Calculated properties

## V2Nb (space group P-3m1)
PBE results
cell volume (6 atoms): 93.24 Å³

## CdPo (cadmium polonide) (space group F-43m)
HSEsol results
unit-cell volume (8 atoms): 296.1 Å³